Calculated properties

PET-OMat-S (machine-learned potential) gives monoclinic Y2OsNiSi4 in Pm a cell volume of 138.3 Å³, a number of formula units Z of 1 and a volume per atom of 17.28 Å³. LDA predicts that Sc2Se3 in C2/m has a cell volume of 449.2 Å³ and a number of formula units Z of 4. PBEsol predicts that monoclinic RuAg2O2F4 in C2/m has a cell volume of 280.5 Å³ and a number of atoms in the cell of 18. PBEsol predicts that orthorhombic Sn2Pb2GeSTe4 in Imm2 has a cell volume (Z = 2) of 600.3 Å³. r²SCAN predicts that cubic TiNi2Al in Fm-3m has a cell volume (16 atoms) of 199.9 Å³. LDA predicts that cubic Na8SeO3 in Pm-3m has a cell volume (Z = 1) of 191.6 Å³. r²SCAN predicts that triclinic LiTmCu2O4 in P-1 has a cell volume of 87.28 Å³ and a number of atoms in the cell of 8. HSE06 predicts that W7MoTe16 in Pm has a cell volume of 687.6 Å³ and a number of formula units Z of 1. r²SCAN gives cubic La3Sb5O12 in I-43m a cell volume of 1402 Å³ and a number of atoms in the cell of 80. PBEsol gives tetragonal PtRuNi2Si2 in P4mm a cell volume (6 atoms) of 73.33 Å³. r2SCAN+U gives monoclinic SrCo4O8 in C2/m a cell volume of 320.6 Å³, a number of atoms in the cell of 26 and a volume per atom of 12.33 Å³. SCAN predicts that Li3Tl in Fm-3m has a cell volume of 284.7 Å³ and a number of formula units Z of 4. PET-OMat-S (machine-learned potential) gives Ag3TeSe4 in Cmmm (remark: doubtful: the cells may differ in a second way, such as a distortion that only some of them made, so their differences needn't come from the stated change) a cell volume (16 atoms) of 361.3 Å³ and a volume per atom of 22.58 Å³. HSE06 predicts that orthorhombic YLuCo4Ge4 in Cmmm has a cell volume (Z = 2) of 304.0 Å³. r2SCAN+SOC predicts that orthorhombic TiRuCN in Pmm2 has a cell volume of 39.25 Å³ and a number of formula units Z of 1. MACE-MPA-0 (machine-learned potential) gives TaAl2 in Cmmm a cell volume of 192.4 Å³ and a number of formula units Z of 4.